DFT results

Within DFT (r2SCAN), Mg4NiBi (space group Immm, orthorhombic) is found to have a unit cell volume (24 atoms) of 518.9 Å³.
Within DFT-PBEsol, LaRhNiZn (space group R3m, rhombohedral) is found to have a unit cell volume (hexagonal axes, 12 atoms) of 222.2 Å³ and a volume per atom of 18.52 Å³.
PbPoS3 (space group Pnma, orthorhombic) was studied in r2SCAN+rVV10, where its unit cell volume equals 520.6 Å³ and its number of formula units Z equals 4.
sillenite Bi25FeO40 (space group P23, cubic) was studied in r2SCAN+U, where its unit cell volume equals 1078 Å³ and its number of atoms in the cell equals 66.
Ca2AgCu2 (space group C2/c, monoclinic) was studied in DFT (r2SCAN), where its unit cell volume equals 424.3 Å³, its number of atoms in the cell equals 20 and its volume per atom equals 21.22 Å³.
Within DFT (r2SCAN), LiAgO (space group I4/mmm) is found to have a unit cell volume (24 atoms) of 316.3 Å³.
Within DFT (r2SCAN), Fr2NaHgF6 (space group Fm-3m, cubic) is found to have a unit cell volume (Z = 4) of 749.2 Å³.
ScMnPd4 (space group F-43m) was studied in SevenNet-0 (machine-learned potential), where its unit cell volume equals 415.2 Å³ and its number of atoms in the cell equals 24.
Within DFT (r2SCAN), Er2Co7B3 (space group P6/mmm, hexagonal) is found to have a unit cell volume of 271.7 Å³ and a number of formula units Z of 2.
AgCd2InSe4 (space group Cm, monoclinic) was studied in PET-OMAD-S (machine-learned potential), where its unit cell volume (Z = 2) equals 443.3 Å³.
ZrCuAl (space group Imma) was studied in HISS, where its unit cell volume equals 196.5 Å³, its number of formula units Z equals 4 and its volume per atom equals 16.37 Å³.
Within hybrid DFT (HSE06), Sn2TiO4 (space group P42/mbc) is found to have a unit cell volume (Z = 4) of 431.1 Å³ and a volume per atom of 15.40 Å³.
La2Mn2Si2C (space group C2/m, monoclinic) was studied in DFT (r2SCAN), where its unit cell volume (Z = 2) equals 266.3 Å³.
Within r2SCAN+rVV10, Zr5Os (space group Cmcm, orthorhombic) is found to have a unit cell volume (Z = 4) of 520.1 Å³ and a volume per atom of 21.67 Å³.
Ac2InTe (space group Cmcm, orthorhombic) was studied in r2SCAN+rVV10, where its unit cell volume (16 atoms) equals 588.8 Å³ and its volume per atom equals 36.80 Å³.
Within DFT (r2SCAN), CsFeMoO5 (space group Cmcm) is found to have a unit cell volume (Z = 8) of 1480 Å³.
Within r2SCAN+U, Ca3NiV12O32 (space group C2/m, monoclinic) is found to have a unit cell volume of 1236 Å³, a number of formula units Z of 2 and a volume per atom of 12.88 Å³.
Within DFT (r2SCAN), HfZrIr6B (space group F-43m, cubic) is found to have a unit cell volume (36 atoms) of 525.0 Å³ and a volume per atom of 14.58 Å³.
ScCoH3 (space group Cmcm, orthorhombic) was studied in DFT (r2SCAN), where its unit cell volume (20 atoms) equals 155.0 Å³.
NbSnPt2S8 (space group C2/m, monoclinic) was studied in rVV10, where its unit cell volume equals 499.2 Å³, its number of atoms in the cell equals 24 and its volume per atom equals 20.80 Å³.
Within BLYP, TaMoW6 (space group Cmmm, orthorhombic) is found to have a unit cell volume (Z = 2) of 270.5 Å³.
Within r2SCAN+U, double perovskite La2MnTiO6 is found to have a unit cell volume (Z = 2) of 255.8 Å³.
Within MACE-MPA-0 (machine-learned potential), BaAl2HfO6 (space group P4/mmm, tetragonal) is found to have a unit cell volume of 108.4 Å³ and a number of atoms in the cell of 10.
ScB3N4 (space group P-4m2) was studied in r2SCAN+D3(BJ), where its unit cell volume (Z = 1) equals 60.05 Å³.
Within DFT (r2SCAN), GaAl7P2As6 (space group Pm, monoclinic) is found to have a unit cell volume of 355.7 Å³ and a number of formula units Z of 1.
Within r2SCAN+SOC, BaSr3Zn4In4 (space group Pm) is found to have a unit cell volume (12 atoms) of 328.0 Å³.
LaHgAl3 (space group I4mm, tetragonal) was studied in DFT (r2SCAN), where its unit cell volume equals 218.1 Å³ and its number of formula units Z equals 2.
Within TPSS, Mg4ZrN4 (space group P-43m, cubic) is found to have a unit cell volume of 120.0 Å³, a number of formula units Z of 1 and a volume per atom of 13.34 Å³.
Ag2CdGeTe3Se (space group Cm) was studied in hybrid DFT (HSE06), where its unit cell volume (Z = 2) equals 494.1 Å³.
Within DFT (r2SCAN), MgHfIn2 (space group P4/mmm, tetragonal) is found to have a unit cell volume of 84.52 Å³, a number of formula units Z of 1 and a volume per atom of 21.13 Å³.
Within DFT (r2SCAN), LiS2 (space group Pa-3, cubic) is found to have a unit cell volume of 221.6 Å³ and a number of atoms in the cell of 12.
Within PET-OMat-S (machine-learned potential), Mg2SSe (space group R3m) is found to have a unit cell volume (hexagonal axes) of 299.8 Å³ and a number of formula units Z of 3.